We ran r²SCAN on SrZnAsH [P4/nmm] and found that its mean Bader charge (Sr) is 1.49 e, its mean Bader charge (Zn) is 0.51 e, its mean Bader charge (As) is -1.24 e and its mean Bader charge (H) is -0.75 e.
We ran r²SCAN on MgPd9Ga2 [P4/mmm] and found that its mean Bader charge (Mg) is 1.62 e, its mean Bader charge (Pd) is -0.33 e and its mean Bader charge (Ga) is 0.70 e.
We ran r²SCAN on CdHF3 [P2_1/c] and found that its mean Bader charge (Cd) is 1.55 e, its mean Bader charge (H) is 0.75 e and its mean Bader charge (F) is -0.77 e.
We ran r²SCAN on BaAu2In2 [C2/m] and found that its mean Bader charge (Ba) is 1.34 e, its mean Bader charge (Au) is -0.92 e and its mean Bader charge (In) is 0.25 e.